Na2Al(OH)4Cl (P4/nmm)
functional: r2SCAN
ratio of bulk to shear moduli (K/G): 1.86
speed of sound (longitudinal): 5.39 km s⁻¹
transverse elastic wave velocity v<sub>t</sub>: 3.01 km s⁻¹
average sound velocity: 3.36 km s⁻¹
T<sub>D</sub>: 439 K
minimum lattice thermal conductivity κ<sub>min</sub>: 1.2 W/(m K)

Sc<sub>3</sub>HfIr<sub>12</sub> (P4/mmm)
functional: r2SCAN
Fermi-level DOS including spin-orbit effects: 1.08 per eV per atom
spin-orbit-corrected cohesive energy E<sub>coh</sub>: 6.62 eV/atom

SrMg<sub>2</sub>In (P4/nmm)
functional: r2SCAN
bandwidth of hyperbolic dispersion: 0.05 eV
mean ε2 over 800–2500 nm (interband only, no Drude term): 33

Ca4N2ClI (R-3m), (11-20) surface, 5.5 Å film
functional: SOGGA
remark: doubtful: it includes the strain energy of another functional's geometry
surface energy γ: 0.9 J m-2

NbMoN<sub>2</sub> (P-6m2)
functional: optB88-vdW
heat of formation: -0.9 eV/atom

zinc monoxide, (In<sub>Zn</sub>–S<sub>O</sub>) defect complex
functional: HSE06
spin magnetic moment in the +1 charge state: 0 Bohr magnetons

ordered Ta<sub>0.5</sub>Nb<sub>0.5</sub>Mo<sub>4</sub> (P-1)
functional: r2SCAN+SOC
DOS near E<sub>F</sub> (about ±0.4 eV): 0.481 states/eV per atom
alloy formation enthalpy from the I4/m parent compounds TaMo<sub>4</sub> and NbMo<sub>4</sub>: 0.082 meV/atom

RbAgPaTe<sub>3</sub> (P2<sub>1</sub>/m)
functional: r2SCAN+rVV10
absolute value of the spin moment μ<sub>S</sub> at the Pa site (SOC included): 0.95 Bohr magnetons

AuAlS<sub>2</sub> (Pccm)
functional: rev-vdW-DF2
harmonic mean of the directional hole effective masses: 0.316 m₀
Hill shear modulus: 16.43 GPa
Hill-averaged Young's modulus: 40.95 GPa
total energy with respect to the R-3m structure: 57.12 meV/atom
VRH Poisson's ratio: 0.246

K<sub>3</sub>NaP<sub>2</sub>O<sub>6</sub>F<sub>2</sub> (P-3m1), free holes
functional: r2SCAN + spin-orbit coupling
S (600 K, doping 1e+18 cm⁻³): 744 uV/K
S (600 K, doping 1e+19 cm⁻³): 546 uV/K
S (600 K, doping 1e+20 cm⁻³): 349 uV/K
S (600 K, doping 1e+21 cm⁻³): 160 uV/K

BaYMg<sub>2</sub>Au<sub>4</sub> (R-3m)
functional: r2SCAN
V<sub>zz</sub>(Ba): -9.08 ×10²¹ V/m²
Ba-site field-gradient asymmetry parameter: 0.00
absolute value of eQV_zz/h at the barium nucleus: 51.8 MHz
highest NQR transition frequency for Ba: 25.9 MHz
V<sub>zz</sub>(Y): -3.12 ×10²¹ V/m²
Y-site field-gradient asymmetry parameter: 0.00

La<sub>8</sub>PtP<sub>3</sub>Te<sub>4</sub> (R-3m)
functional: r2SCAN+rVV10
La 5d PDOS at E<sub>F</sub> (states/eV/La atom): 0.66
La 4f PDOS at E<sub>F</sub> (states/eV/La atom): 0.066
Pt 5d PDOS at E<sub>F</sub> (states/eV/Pt atom): 0.087
P 3p PDOS at E<sub>F</sub> (states/eV/P atom): 0.058
Te 5s PDOS at E<sub>F</sub> (states/eV/Te atom): 0.004
Te 5p PDOS at E<sub>F</sub> (states/eV/Te atom): 0.056